First-principles data

tetragonal IrHf2N2 (I4/mmm, no. 139)
functional: DFT-r2SCAN
electrons per atom (filled shells, Hf 5d): 2.5
band centre from the Fermi level (filled shells, Hf 5d): -4.88 eV
electrons per atom (filled shells, Ir 5d): 7.8
band centre from the Fermi level (filled shells, Ir 5d): -3.87 eV
electrons per atom (filled shells, N 2p): 4.1
band centre from the Fermi level (filled shells, N 2p): -6.00 eV

La3NiPt (P21/m)
functional: DFT-r2SCAN
electrons per atom (filled shells, La 5d): 2.2
band centre from the Fermi level (filled shells, La 5d): -1.83 eV
electrons per atom (filled shells, La 4f): 0.2
band centre from the Fermi level (filled shells, La 4f): -1.82 eV
electrons per atom (filled shells, Ni 3d): 8.9
band centre from the Fermi level (filled shells, Ni 3d): -1.88 eV

orthorhombic Cd4Se3S (Pmn2_1, no. 31)
functional: r2SCAN+rVV10
electrons per atom (filled shells, Cd 4d): 10
band centre from the valence band top (filled shells, Cd 4d): -7.79 eV
electrons per atom (filled shells, Se 4p): 5.2
band centre from the valence band top (filled shells, Se 4p): -1.92 eV
electrons per atom (filled shells, S 3p): 5.2
band centre from the valence band top (filled shells, S 3p): -2.30 eV

monoclinic Am2Mn3Sb4S12 (C2/m, no. 12)
functional: DFT-r2SCAN
electrons per atom (filled shells, Mn 3d): 5.3
band centre from the Fermi level (filled shells, Mn 3d): -3.18 eV
electrons per atom (filled shells, Am 6d): 1.8
electrons per atom (filled shells, Am 5f): 6.5
band centre from the Fermi level (filled shells, Am 5f): -0.55 eV
electrons per atom (filled shells, Sb 5s): 1.9